Computed values

HSE predicts that a pair made of N replacing O and N replacing O in cubic scandium sesquioxide (remark: the host may rearrange around N_O–N_O(+4)) has a (4+/3+) transition level above the valence band of 0.79 eV and a (4+/3+) transition level below the conduction band of 4.91 eV.

r²SCAN gives Gd and Si on each other's sites in X1-gadolinium orthosilicate (charge: 0) a swap energy ΔE_swap for two nearby atoms of 4.93 eV.

r2SCAN+rVV10 with HSE06 band edges gives Y vacancy in RbYS2 (R-3m) (remark: further charges may be stable) a number of unpaired electrons in the +3 charge state of 0.00, a number of unpaired electrons in the +1 charge state of 0.00, a number of unpaired electrons in the -2 charge state of 1 and a number of unpaired electrons in the -3 charge state of 0.00.

PET-MAD-S 1.6 (machine-learned potential) predicts that AlBNP (Pmm2) (remark: doubtful: it relaxed to a cell whose proportions differ from the given one's by over 8%) has a softest optical mode frequency at q = 0 (negative if unstable) of 268.6 1/cm.

r²SCAN predicts that Ir2SnSi2 (I4/mmm) has an interband part of Im ε(ω) at a photon energy of 0.5 eV of 65, an interband part of Im ε(ω) at a photon energy of 0.75 eV of 57, an interband part of Im ε(ω) at a photon energy of 1 eV of 49, an interband part of Im ε(ω) at a photon energy of 1.25 eV of 26, an interband part of Im ε(ω) at a photon energy of 1.5 eV of 15 and an interband part of Im ε(ω) at a photon energy of 2 eV of 15.

r²SCAN gives PbTaS2 (P63/mmc) a bare plasma frequency ωpl of 4.47 eV, an rms band velocity at the Fermi level of 7.44 ×10⁵ m/s, an interconnect figure of merit ρλ of 22.1 ×10⁻¹⁶ Ω m², a lowest free-carrier plasma energy of 2.69 eV, a ħω_p (max) of 5.14 eV and a ρλ product along the best axis of 17.4 ×10⁻¹⁶ Ω m².

HSE predicts that a (100) slab of NbW2Mo4 (Fmmm) (d_slab = 4.7 Å) (remark: doubtful: it includes the strain energy of another functional's geometry) has a specific surface energy of 3.67 J/m^2.

r2SCAN+rVV10 predicts that Ba6PdSb2 (P-62m) has a magnetisation μ0M of 0.009 T and a spin polarisation P(EF) of 9 %.